Computed values

Crystal; Space group; Case; Method; Remark; Result
In3Li; Pm-3m; -; HSE06; -; computed band gap Eg 0.00 eV
Fe1 O10 P2 V2; P21/c, #14; -; r2SCAN+U; -; 46 component of the elastic stiffness tensor in Voigt notation -1.4 GPa
Cl3 F1 Mn1 Tl2; Immm, #71; -; CHGNet 0.3.0 (machine-learned potential); not the ground state; bulk modulus 19 GPa
O12 Sr3 Ta4; Im-3, #204; -; r²SCAN; -; "plasma frequency ωp 3.80 eV; root-mean-square Fermi velocity 6.33 ×10⁵ m/s; ρλ 21.7 ×10⁻¹⁶ Ω m²"
Cd4 S2 Se1 Te1; I-42m, #121; substitutional Fe impurity at the Cd site (FeCd); r2SCAN+rVV10 with HSE06 band edges; -; "N_unpaired (q = +1) 5; N_unpaired (q = 0) 4"
copper(II) molybdate-III; P-1, #2; -; r²SCAN; -; "per-axis rms displacement of Cu atoms from equilibrium at 0 K 0.042 angstrom; per-axis rms displacement of Mo atoms from equilibrium at 0 K 0.033 angstrom; per-axis rms displacement of O atoms from equilibrium at 0 K 0.056 angstrom"
YTixV1−xO3 (x = 0.125); Pnma, #62; disordered solid solution; r2SCAN+U; -; "mean absolute spin magnetic moment within V atomic spheres 1.60 Bohr magnetons; mean absolute spin magnetic moment within Ti atomic spheres 0.09 Bohr magnetons"
ErPd2Si; Pnma; -; r²SCAN; -; bulk modulus 142 GPa
Cd0.3125Mg0.6875S0.0625Se0.9375/Cd0.5Mg0.5S0.4375Se0.5625 heterostructure on a (001) InP substrate; -; -; HSE06+SOC; -; "CBO (Cd0.5Mg0.5S0.4375Se0.5625 − Cd0.3125Mg0.6875S0.0625Se0.9375) -0.214 eV; VBO (Cd0.3125Mg0.6875S0.0625Se0.9375 − Cd0.5Mg0.5S0.4375Se0.5625) 0.107 eV; computed band gap Eg of Cd0.3125Mg0.6875S0.0625Se0.9375 2.717 eV; computed band gap Eg of Cd0.5Mg0.5S0.4375Se0.5625 2.609 eV"
Na6 O7 Ti2; P2/c, #13; -; DD-r2SCANH; -; DD-r2SCANH minimum direct gap minus fundamental gap 0.11 eV
Al2 Ge2 Sr3; C2/m, #12; -; r²SCAN; -; "volume-specific absorption cross-section σ_abs/V of a small sphere in H₂O (400–700 nm) 15 μm²/μm³; volume-specific absorption cross-section σ_abs/V of a small sphere in H₂O (700–1350 nm) 6.2 μm²/μm³"
Nb1 Se12 Y6; R-3, #148; (0001)-plane biaxial strain: -3%; MACE-MPA-0 (machine-learned potential); -; "strain energy Es 11.29 meV per atom; average in-plane stress (σxx + σyy)/2 (tensile > 0) -2.272 GPa"
Cr1 N4 Y2; P21/m, #11; n-type carriers; HSE06+SOC; -; "maximum PF/τ at room temperature 8.2 ×10¹⁰ W/(m K² s); maximum PF/τ at 600 K 19 ×10¹⁰ W/(m K² s); maximum PF/τ at 900 K 29 ×10¹⁰ W/(m K² s)"
Al2 Ca1 O6 Si1; Cc, #9; substitutional Ti impurity at the Al site (TiAl), 4a position (0.3, 0.4, 0.97), optimal growth conditions for forming this defect; r2SCAN with HSE06 band edges; further charges may be stable; "defect formation energy at the valence band maximum (q = +1) -3.61 eV; defect formation energy at the valence band maximum (q = -1) 7.57 eV; defect formation energy at the valence band maximum (q = -2) 13.56 eV; defect formation energy at the valence band maximum (q = -3) 20.90 eV"
F2 O3 Pt2; P-1, #2; -; HSE06; -; computed band gap Eg 0.95 eV
Ba3 Mn1 N4; Pbca, #61; -; HSE06; -; largest unsigned sphere-projected magnetic moment among manganese sites 0.89 Bohr magnetons